Calculated properties

According to optB86b-vdW, a neutral Bi-on-Ni antisite (12-fold site) in Ni5GaBi (P4/mmm) (28-atom cell, chemical potentials of the pure elements) (remark: doubtful: it includes the strain energy of another functional's geometry) has a ΔEf of 3.57 eV.
According to SevenNet-l3i5 (machine-learned potential), a neutral Al monovacancy (2-fold site) in RhAl5 (I4/mcm) (supercell of 48 atoms, under aluminum-rich conditions) has a ΔEf of 0.88 eV.
According to PET-OMat-S (machine-learned potential), a neutral Al monovacancy in Ba2Mg3Al (R-3m) (24-atom cell, chemical potentials of the pure elements) has a ΔEf of 0.41 eV.
According to r2SCAN, a neutral O monovacancy in CaCu6O8 (Fm-3m) (30-atom cell, chemical potentials of the pure elements) has a ΔEf of 2.19 eV.
According to r2SCAN, a neutral Nb monovacancy in CuNbTe2 (P21/m) (Nb-rich chemical potentials) has a ΔEf of 1.58 eV.